formula	symmetry	system	functional	result
MgCdZnO3	P3m1	at 5 GPa	GGA-PBEsol	minimum optical phonon frequency ω_min at the Γ point (imaginary modes negative) 40.87 cm^-1; directionally averaged lattice thermal conductivity κL at 300 K 12.07 W m-1 K-1; κL perpendicular to c at 300 K 15.83 W m-1 K-1; lattice thermal conductivity in the c direction at 300 K 4.558 W m-1 K-1; orientation-averaged phonon thermal conductivity at 300 K for isotopically pure material 12.67 W m-1 K-1
Mo3V	Cmcm	-	MACE-MPA-0 (machine-learned potential)	minimum optical phonon frequency ω_min at the Γ point (imaginary modes negative) 145.2 cm^-1
AcAlMoO6	P312	-	r²SCAN	convex hull distance ΔE_hull 53 meV per atom; cohesive energy 6.27 eV/atom; D_calc 6.20 g/cm^3; formation energy E_f calculated with spin–orbit coupling (SOC) -2.960 eV/atom
Co5Al6	Immm, no. 71	-	r²SCAN	elastic-constant Debye temperature TD 648.1 K
rutile MnF2	P42/mnm	at 300 K	r2SCAN+U	lattice thermal conductivity along the a axis within a single 100 nm grain 5.0 W m-1 K-1; κL ∥ b (within one 100 nm grain) 5.0 W m-1 K-1; lattice thermal conductivity κL of an individual 100 nm crystallite along the c axis 7.5 W m-1 K-1
LiInS2	P3m1	-	PET-MAD-S 1.6 (machine-learned potential)	minimum optical phonon frequency ω_min at the Γ point (imaginary modes negative) 110.4 cm^-1
NbCoRh	Cmcm, no. 63	-	r²SCAN	absolute value of eQV_zz/h at the cobalt nucleus 5.90 MHz; highest Co NQR frequency 1.20 MHz; Vzz at the Rh nucleus -6.23 ×10²¹ V/m²; Rh quadrupolar asymmetry parameter ηQ 0.51
NiVSe2	P21/m, no. 11	-	r²SCAN	electronic density of states at the Fermi level N(EF) 0.60 per eV per atom